Calculated properties

formula	symmetry	system	method	remark	result
Sc3Si5 on AlGaN2(10-10)	-	-	r2SCAN with HSE06 band edges	this method failed its lab check	Φ$_{Bn}$ 1.07 eV; Φ$_{Bp}$ 3.12 eV
Sr2ZnAsN	P21/m	at 600 K	r2SCAN	-	100 × F$_{cubic}$/F$_{harmonic}$ at classical thermal displacements 27; 100 × τ$_{4ph}$⁻¹/τ$_{total}$⁻¹ for heat-carrying modes 14; 100 × κ$_{C}$/(κ$_{P}$ + κ$_{C}$) 10
triclinic Bi$_{2}$CoO$_{5}$	P1	spin polarization neglected	r2SCAN+U+rVV10	-	theoretical density 8.98 g/cm³
Sr4Au2In5	P2/m	-	r2SCAN	-	resistivity × MFP, worst axis 29.5 ×10⁻¹⁶ Ω m²
monoclinic Ag$_{2}$In$_{2}$TeSe$_{3}$	C2	electrons as charge carriers	r2SCAN with spin–orbit coupling	The undoped crystal's own electrons and holes change the coefficient by 10 μV/K or more up to 10¹⁸ per cm³ at 900 K, and the second set's often at heavier doping and lower temperature too. Those values hang on the gap, and on giving electrons and holes the same relaxation time. r2SCAN usually makes a gap too narrow. HSE06 gives these bands a gap of 0.85 eV	Seebeck coefficient at 600 K and a carrier concentration of 1e+18 cm⁻³ -245 μV K⁻¹; Seebeck coefficient at 600 K and a carrier concentration of 1e+19 cm⁻³ -105 μV K⁻¹
SrLa2Se4	Pnma	-	r2SCAN+rVV10	-	calculated energy gap 1.9 eV
NiIr2Ge4	C2/m	-	r2SCAN	-	Fermi-level density of states g(E$_{F}$) in the presence of SOC 0.31 per eV per atom
monoclinic Sr$_{2}$Bi$_{2}$O$_{2}$Se$_{3}$	C2/m	holes	r2SCAN with spin–orbit coupling	The undoped crystal's own electrons and holes change the coefficient by 10 μV/K or more up to 10¹⁸ per cm³ at 900 K, and the second set's often at heavier doping and lower temperature too. Those values hang on the gap, and on giving electrons and holes the same relaxation time. r2SCAN usually makes a gap too narrow. HSE06 gives these bands a gap of 1.24 eV	Seebeck coefficient at 300 K and a carrier concentration of 1e+18 cm⁻³ 422 μV K⁻¹; Seebeck coefficient at 300 K and a carrier concentration of 1e+19 cm⁻³ 235 μV K⁻¹; Seebeck coefficient at 300 K and a carrier concentration of 1e+20 cm⁻³ 110 μV K⁻¹; Seebeck coefficient at 300 K and a carrier concentration of 1e+21 cm⁻³ 36 μV K⁻¹
orthorhombic CuIn$_{2}$S$_{4}$	Imma	-	HSE06	-	maximum magnitude of the atomic-sphere moment μ(Cu) 0.51 Bohr magnetons; maximum magnitude of the atomic-sphere moment μ(S) 0.14 Bohr magnetons
Y2Pd3Al5	Ibam	-	r2SCAN	-	reflectance at 450 nm 42 %; reflectance at 550 nm 50 %; reflectance at 633 nm 53 %; reflectance at 650 nm 54 %
MgCoO3	Pnma	-	r2SCAN+U	-	saturation magnetization 0.27 T
clinopyroxene CaMgGe$_{2}$O$_{6}$	-	La atom occupying a Ca lattice site, under the most favorable growth conditions for the defect	r2SCAN with HSE06 band edges	-	formation energy for E$_{F}$ in the middle of the band gap -0.52 eV
monoclinic TaIrSe$_{4}$	Cm	193Ir Mössbauer spectroscopy	r2SCAN+rVV10	-	Ir isomer shift δ (vs. Ir metal) -0.62 mm/s
rhombohedral NaPaSe$_{2}$	R-3m	-	r2SCAN+rVV10	-	Fermi-level density of states g(E$_{F}$) in the presence of SOC 0.58 per eV per atom
monoclinic Se$_{9}$S$_{2}$	C2	-	HSE06	-	V/N 34 A^3/atom
monoclinic CoVSe$_{4}$	Cm	-	r2SCAN+rVV10	-	dip position in the reflection spectrum 450 nm; reflectivity at the dip 40 %